- Ag2Ga2TeS3 [C2]: r²SCAN C44 22.8 GPa, C55 17.1 GPa, C66 25.5 GPa, C15 -9.8 GPa, C25 0.4 GPa, C35 4.7 GPa